Simulation summary

As$_2$Sr$_2$Zn (Ibam) / r2SCAN+rVV10 shifted to the HSE06 gap / index of refraction for a-polarized light (589 nm): 3.42 / real part of the refractive index for E ∥ b at 589 nm: 3.46 / real part of the refractive index for E ∥ c at 589 nm: 3.66